Computed values

[r²SCAN] Cd4S2SeTe in #5: conventional cell volume = 912.4 Å³, number of formula units Z = 4
[PBEsol] Ca3TeO6 in #148: conventional cell volume (hexagonal axes) = 396.0 Å³, number of atoms in the cell = 30
[PBE0] Co2VGa in Fm-3m: conventional cell volume (16 atoms) = 191.8 Å³
[PBEsol] alpha′-Ag3In in #221: conventional cell volume = 70.85 Å³, number of atoms in the cell = 4
[HSE06] LaMnFePb2 in I-4m2 (remark: not the ground state): conventional cell volume (10 atoms) = 254.1 Å³
[r²SCAN] CaLa3Mg5 in #6: conventional cell volume = 1071 Å³, number of formula units Z = 4
[r²SCAN] Zr3Ni4Si4 in #71: conventional cell volume (Z = 2) = 311.3 Å³, volume per atom = 14.15 Å³
[r²SCAN] Ni3Sb2Te2 in #12: conventional cell volume = 275.2 Å³, number of formula units Z = 2
[r²SCAN+rVV10] Ag5InO4 in #10: conventional cell volume = 136.5 Å³, number of atoms in the cell = 10
[PBE0] Tl3PaF8 in #221: conventional cell volume (12 atoms) = 240.7 Å³
[PBE] rock salt PbSe in #225: conventional cell volume = 238.9 Å³, number of atoms in the cell = 8, volume per atom = 29.86 Å³
[LDA] Ge5Sn in Imm2: conventional cell volume = 294.3 Å³, number of formula units Z = 2
[r²SCAN] AuAsO3 in #12: conventional cell volume = 256.2 Å³, number of formula units Z = 4, volume per atom = 12.81 Å³
[PBEsol] Mg4IrRhSn2 in P-6m2: conventional cell volume (Z = 1) = 151.9 Å³, volume per atom = 18.98 Å³
[HSE06] AlNbO4 in #65: conventional cell volume (12 atoms) = 122.8 Å³
[PBEsol] CaHF in #59: conventional cell volume = 79.00 Å³, number of formula units Z = 2
[r²SCAN] Zr5GeSb3 in P63/mcm: conventional cell volume (Z = 2) = 381.6 Å³
[SCAN0] MgZn2Se2Te in #44: conventional cell volume (12 atoms) = 305.3 Å³
[r²SCAN+rVV10] C5FeO5 in #15: conventional cell volume = 647.4 Å³, number of atoms in the cell = 44
[r²SCAN+rVV10] La2AlNiO6 in #12: conventional cell volume = 221.5 Å³, number of formula units Z = 2
[CHGNet 0.3.0 (machine-learned potential)] NbRuO4 in #65: conventional cell volume = 139.8 Å³, number of formula units Z = 2
[PET-OMat-S (machine-learned potential)] Ca2RhIn3 in P63/mmc: conventional cell volume = 286.2 Å³, number of formula units Z = 2
[r²SCAN+rVV10] Mg3BeSe4 in #121: conventional cell volume (Z = 2) = 376.5 Å³
[PET-MAD-S 1.6 (machine-learned potential)] HfTi5N6 in #187: conventional cell volume = 117.9 Å³, number of formula units Z = 1, volume per atom = 9.827 Å³
[r²SCAN] Sr2BN2Cl in #166: conventional cell volume (hexagonal axes, Z = 3) = 373.6 Å³
[r²SCAN] LiGaH4 in Cmcm: conventional cell volume = 270.0 Å³, number of atoms in the cell = 24, volume per atom = 11.25 Å³
[PET-MAD-S 1.6 (machine-learned potential)] La4Zr4BiPb3 in #107: conventional cell volume = 708.2 Å³, number of formula units Z = 2
[r²SCAN+U+rVV10] CaCuSe4O10 in #2: conventional cell volume (Z = 1) = 234.1 Å³
[HSE06] Ba2AsI in #166: conventional cell volume (hexagonal axes, Z = 3) = 507.0 Å³
[rVV10] C9H5N in #2: conventional cell volume = 325.3 Å³, number of formula units Z = 2, volume per atom = 10.84 Å³
[SevenNet-l3i5+D3(BJ) (machine-learned potential)] α-Ga2O3 in #167: conventional cell volume (hexagonal axes, 30 atoms) = 296.9 Å³, volume per atom = 9.898 Å³
[SevenNet-l3i5 (machine-learned potential)] Y3RhIn2Al3 in #189: conventional cell volume (Z = 1) = 197.4 Å³